First-principles data

Q: What does PET-MAD-S 1.6 (machine-learned potential) give for GaS (Pnnm)?
A: The unit cell volume is 180.7 Å³ and the number of formula units Z is 4.

Q: What does MS2 give for ZrHf₃O₈ (P-42m, #111)?
A: The unit cell volume is 131.7 Å³ and the number of formula units Z is 1.

Q: What does PBEsol give for Ti₃SrBa₂O₉ (P4/mmm, #123)?
A: The unit cell volume (Z = 1) is 184.5 Å³ and the volume per atom is 12.30 Å³.

Task: estimate the LDA result for MnFeAl2 (P4/mmm).
Answer: unit cell volume 46.22 Å³ and number of formula units Z 1

Q: What does PBE give for Mg₄As₂O₉ (P-3c1, #165)?
A: The unit cell volume (30 atoms) is 305.0 Å³.

Task: estimate the r2SCAN+U+rVV10 result for MnZnCl₄ (P2₁/c, #14).
Answer: unit cell volume (Z = 4) 558.0 Å³

Task: estimate the PET-OMAD-S (machine-learned potential) result for Tl₂PBi (I-42d, #122).
Answer: unit cell volume (Z = 4) 527.2 Å³

Q: What does HSE06 give for behierite (TaBO₄)?
A: The unit cell volume is 211.2 Å³ and the number of formula units Z is 4.

Task: estimate the PBE result for WTa₃C₄ (P2/m, #10).
Answer: unit cell volume (Z = 1) 86.87 Å³ and volume per atom 10.86 Å³

Task: estimate the PBE result for Tl₃HgNa₄ (P-4m2, #115).
Answer: unit cell volume (Z = 1) 218.5 Å³ and volume per atom 27.31 Å³

Task: estimate the r2SCAN+U result for orthoferrite EuFeO3 (Pnma).
Answer: unit cell volume (Z = 4) 232.4 Å³ and volume per atom 11.62 Å³

Task: estimate the PET-MAD-S 1.6+D3(BJ) (machine-learned potential) result for zinc-blende GaSb.
Answer: unit cell volume 227.3 Å³, number of atoms in the cell 8 and volume per atom 28.42 Å³

Task: estimate the r2SCAN result for 6H-BaRuO3 (P63/mmc).
Answer: unit cell volume 403.5 Å³ and number of formula units Z 6

Task: estimate the r2SCAN result for NaSbSe₂ (R-3m, #166).
Answer: unit cell volume (hexagonal axes) 310.1 Å³ and number of atoms in the cell 12

Q: What does r2SCAN give for Sn₄SiGe₃ (Cm, #8)?
A: The unit cell volume is 453.5 Å³ and the number of formula units Z is 2.

Q: What does PBE give for Be₂Li₂CS (P4mm, #99)?
A: The unit cell volume (6 atoms) is 61.91 Å³.

Task: estimate the r2SCAN result for TaTe₄ (P4/mcc, #124).
Answer: unit cell volume (10 atoms) 302.9 Å³

Q: What does r2SCAN+rVV10 give for Bi₂SrBa₂ (P-3m1, #164)?
A: The unit cell volume (Z = 1) is 220.9 Å³.

Q: What does PBE give for TiZrO₄ (Pnc2, #30)?
A: The unit cell volume is 140.1 Å³ and the number of atoms in the cell is 12.

Task: estimate the r2SCAN+U+rVV10 result for TiCO3 (P21).
Answer: unit cell volume 916.8 Å³, number of formula units Z 16 and volume per atom 11.46 Å³

Q: What does r2SCAN+U give for Sr2MnTiO5 (Ima2)?
A: The unit cell volume (Z = 4) is 493.9 Å³ and the volume per atom is 13.72 Å³.

Task: estimate the r2SCAN result for Mn₂LaRaO₅ (Pmc2₁, #26).
Answer: unit cell volume 256.1 Å³, number of atoms in the cell 18 and volume per atom 14.23 Å³

Q: What does rev-vdW-DF2 give for Mo₂ZrO₈ (P-3m1, #164)?
A: The unit cell volume (11 atoms) is 178.5 Å³ and the volume per atom is 16.23 Å³.

Q: What does r2SCAN give for NiCo₂Nb (Ama2, #40)?
A: The unit cell volume is 193.0 Å³ and the number of atoms in the cell is 16.